DFT results

According to DFT (r2SCAN), GaFe2Sc6 (Immm) has a cell volume V of 723.6 Å³ and a number of formula units Z of 4. According to hybrid DFT (HSE06), Nb3KO8 (Cmcm) has a cell volume of 728.6 Å³ and a number of formula units Z of 4. According to r²SCAN+D3(BJ), In4Lu2C3At6 (C2/m) has a conventional cell volume (Z = 2) of 796.1 Å³. According to DFT (PBEsol), CuRh3Y2 (R-3m) has a cell volume V (hexagonal axes, 18 atoms) of 302.8 Å³ and a volume per atom of 16.82 Å³. At the DFT (r2SCAN) level, Lu2O2Te (P-3m1) shows a unit cell volume of 89.90 Å³, a number of atoms in the cell of 5 and a volume per atom of 17.98 Å³. According to DFT (r2SCAN), CuNiSrSi2 (I-4m2) has a volume of the conventional unit cell (10 atoms) of 168.1 Å³ and a volume per atom of 16.81 Å³. At the vdW-DF-cx level, PdZr (Cmcm) shows a volume of the unit cell of 148.7 Å³ and a number of atoms in the cell of 8. At the DFT (PBEsol) level, ordered Na0.5Li0.5BF4 (Amm2) shows a volume of the conventional unit cell of 272.5 Å³, a number of atoms in the cell of 24 and a volume per atom of 11.35 Å³. At the hybrid DFT (HSE06) level, GaAl4PSb4 (R3m) shows a unit cell volume (hexagonal axes) of 821.2 Å³, a number of formula units Z of 3 and a volume per atom of 27.37 Å³. At the SevenNet-l3i5 (machine-learned potential) level, vacancy-ordered double perovskite Rb2SeBr6 shows a unit cell volume (36 atoms) of 1283 Å³ and a volume per atom of 35.65 Å³. According to PBE0, LaScO3 (R3c) has a cell volume V (hexagonal axes) of 399.9 Å³, a number of atoms in the cell of 30 and a volume per atom of 13.33 Å³. At the MACE-MPA-0 (machine-learned potential) level, MgNi6As3P (P-6m2) shows a cell volume V of 144.4 Å³, a number of atoms in the cell of 11 and a volume per atom of 13.12 Å³. According to BEEF-vdW, FeSc5 (P-1) has a unit cell volume of 128.6 Å³ and a number of formula units Z of 1. According to r²SCAN+rVV10, Rb3Sc2US6 (C2/m) has a unit cell volume of 613.2 Å³, a number of formula units Z of 2 and a volume per atom of 25.55 Å³. At the DFT (r2SCAN) level, AgLi3Te2 (Pn-3m) shows a unit-cell volume of 283.7 Å³ and a number of atoms in the cell of 12. According to PET-OMat-S (machine-learned potential), Rh4Pt3Ir (R-3m) has a unit cell volume (hexagonal axes, 24 atoms) of 352.3 Å³. At the rev-vdW-DF2 level, Pt3S2Se4 (C2/m) shows a cell volume V of 362.0 Å³ and a number of formula units Z of 2. At the DFT (r2SCAN) level, NbWCd2N4 (P-6m2) shows a cell volume V (Z = 1) of 93.51 Å³. At the RPBE level, ordered ZnS0.25Te0.5Se0.25 (Pmm2) shows a volume of the unit cell (8 atoms) of 218.9 Å³ and a volume per atom of 27.36 Å³. At the Stillinger-Weber (force field) level, Zn2STe (R3m) shows a volume of the conventional unit cell (hexagonal axes) of 578.8 Å³ and a number of formula units Z of 6. At the HSEsol level, AlZn4Cd11PTe15 (Cm) shows a volume of the unit cell of 2014 Å³ and a number of formula units Z of 2. At the MACE-MPA-0 (machine-learned potential) level, FeMnF6 (R-3) (remark: not the ground state) shows a unit cell volume (hexagonal axes, 24 atoms) of 364.8 Å³. According to WC, anti-CdI2-type Ti2O has a unit cell volume (3 atoms) of 35.90 Å³. At the DFT (PBE) level, ZnNaF3 (Pm-3m) shows a volume of the unit cell (5 atoms) of 66.81 Å³. According to DFT (PBEsol), NbW2CrN2 (P4mm) has a unit cell volume of 68.07 Å³ and a number of atoms in the cell of 6. At the EAM (force field) level, Al2CuTi3 (P2/m) shows a unit cell volume of 98.65 Å³ and a number of formula units Z of 1. According to DFT (r2SCAN), calcium ferrite-type Al2MgO4 has a unit cell volume of 239.4 Å³ and a number of formula units Z of 4. At the r²SCAN+rVV10 level, AuBi2F12 (P-1) shows a unit cell volume of 216.6 Å³, a number of formula units Z of 1 and a volume per atom of 14.44 Å³. According to DFT (PBEsol), ZrCu (Pm-3m) has a cell volume of 33.54 Å³ and a number of formula units Z of 1. At the AM05 level, PbAg2GeTe4 (Ama2) shows a conventional cell volume of 984.3 Å³ and a number of formula units Z of 4. According to PET-OMAD-S (machine-learned potential), In4BaAs2 (C2/m) has a cell volume (14 atoms) of 382.7 Å³. According to DFT (LDA), NiGeSb (R-3m) has a conventional cell volume (hexagonal axes, Z = 6) of 333.0 Å³.